Simulation summary

| formula | space group | system | experiment | method | remark | result |
|---|---|---|---|---|---|---|
| DySCl | P21/c | - | - | HSE06 | 4f levels left out | calculated least direct gap 3.77 eV; calculated band gap with spin-orbit coupling 3.66 eV |
| RbAuSe | Cmcm | at 300 K | - | r2SCAN+rVV10 | - | isochoric heat capacity 1.29 MJ/(m³ K); cubic forces at classical thermal displacements percent of harmonic 25 |
| CsNaTe | P4/nmm | CB electrons | - | r2SCAN + SOC | - | Seebeck coefficient at 300 K (doping 1e+18 per cm³) -321 μV/K; Seebeck coefficient at 300 K (doping 1e+19 per cm³) -143 μV/K; Seebeck coefficient at 300 K (doping 1e+20 per cm³) -63 μV/K |
| LaSc3Ag2 | P4/mmm | - | - | r2SCAN | - | nearest neighbours (Sc–Ag) 2.95 Å; nearest neighbours (La–La) 3.45 Å |
| Rb3Ce2US6 | C2/m | - | - | HSE06 | - | calculated least direct gap 1.21 eV |
| NiPt(BO3)2 | R-3 | - | - | r2SCAN+U | - | highest phonon frequency 1356 cm-1; highest longitudinal phonon frequency at gamma 1353 cm-1; mean phonon frequency 560 cm-1; Debye temperature of the mean phonon frequency 1075 K; widest phonon gap 276 cm-1; zero point energy 104.2 meV/atom |
| KTl2WCl8 | P2/m | - | - | r2SCAN+U+rVV10 shifted to the HSE06 gap | - | refractive index at long wavelengths 2.25; electronic permittivity 5.07; refractive index at 589 nm 1.73; birefringence at long wavelengths 0.561; birefringence at 589 nm 0.685; onset of direct absorption at 1 per μm 1.38 eV |
| Mn2Ru(CN)6 | P-31m | - | - | r2SCAN | - | formation energy -0.02 eV/atom |
| K2MnSe2S | P-1 | - | - | r2SCAN+rVV10 | - | distance to the next valence band of its spin 0.01 eV |
| MgIn2TiO6 | R3 | at 300 K | - | r2SCAN | - | frequency below which heat is carried in 100 nm grains (50%) 81 cm-1; frequency below which heat is carried in 100 nm grains (90%) 158 cm-1 |
| monolayer MoTe2 in contact with Bi(0001) | - | - | - | r2SCAN+rVV10 | - | unrelaxed work of separation 0.302 J/m²; spacing 3.433 Å; work function of the contact 4.219 eV; change of vacuum level on adding the sheet -0.195 eV |
| ScBiO3 | Cc | - | - | PBEsol | - | lowest optical phonon at the zone centre (negative if imaginary) 23.06 cm⁻¹ |
| HfZrBi | I4mm | (110) face, 13.2 Å film | - | PBEsol | - | density of states within about 0.2 eV of the Fermi level 1.089 states/eV per atom |
| VOBr | Pmmn | - | - | r2SCAN+U+rVV10 | - | vibrational free energy (50 K) 52 meV/atom; vibrational free energy (100 K) 49 meV/atom; vibrational free energy (200 K) 35 meV/atom; vibrational free energy (298 K) 13 meV/atom; vibrational free energy (600 K) -94 meV/atom; vibrational free energy (1000 K) -292 meV/atom |
| NiB | Cmcm | - | a = 2.93 Å (oC8, on the paper's own axes) | LDA | - | lattice constant a 2.863 Å; lattice constant b 7.237 Å; lattice constant c 2.946 Å |
| Ba3YMg8(PO4)8 | P-3 | - | - | r2SCAN0 | the magnetic order is undecided | magnetic moment 0.02 μB/atom |
| CsAgPuS3 | Cmcm | - | - | r2SCAN+rVV10 | - | electron density of states mass 6.5 m_e; effective density of conduction states at 300 K 4.2e+20 per cm³; distance to the next conduction band of its spin 0.00 eV; distance to the conduction bottom of the other spin 1.32 eV; hole mass 1.8 m_e; hole density of states mass 1.9 m_e |
| SrO | P63/mmc | - | - | a calculation of effective masses (r2SCAN on HSE06's structure, without spin-orbit coupling) | - | distance from the electrons' edge to the other spin's 0.00 eV; electrons' distance to the next band at their edge 0.72 eV; holes' least distance to the next band, among the states near their edge 0.13 eV; hole mass in the lightest direction 0.69 mₑ; hole mass in the heaviest direction 2.79 mₑ; distance from the holes' edge to the other spin's 0.00 eV |
| ordered Ta0.75Nb0.25Al3 | Im-3m | - | - | r2SCAN | - | reflectance at 589 nm 62.34 %; refractive index at 589 nm 1.471; extinction coefficient at 589 nm 3.086; refractive index at 193 nm 1.719; extinction coefficient at 193 nm 3.087 |
| Ti2C | Pnma | - | - | r2SCAN | - | elastic constant (C44) 96.6 GPa; elastic constant (C55) 80.0 GPa; elastic constant (C66) 111 GPa |
| Li15Ta16O48 | R3 | - | - | HSE06 | - | calculated gap of one spin 5.39 eV |
| NiCu4Ga | C2/m | - | - | r2SCAN | - | elastic constant (C46) 4.1 GPa |
| Ag2RuF8 | C2/m | - | - | r2SCAN | may be too low, without LO-TO splitting | highest phonon frequency 655 cm-1 |
| Fe3Ni3Ga2 | Pmmm | - | - | r2SCAN | - | electrons per atom (filled shells, Ga 4p) 2.7; band centre from the Fermi level (filled shells, Ga 4p) -4.26 eV |